First-principles data

At the r²SCAN level, Au2 Cu3 Pd3 (space group Pmmm) (remark: metallic, and in good metals electrons carry most of the heat) shows a B/G of 3.59, a longitudinal sound velocity of 4.20 km/s, a transverse sound velocity of 1.89 km/s, an average elastic wave velocity vm of 2.13 km/s, a Debye temp. of 261 K and a minimum lattice thermal conductivity κ_min of 0.75 W/mK.